Crystal	Space group	System	Theory	Longest distance from Li to its first shell of neighbours [Å]	Strain normal to the (010) plane [%]
Li2PbGeS3Se	Cm	-2% biaxial strain in the (010) plane	r2SCAN	2.577	1.544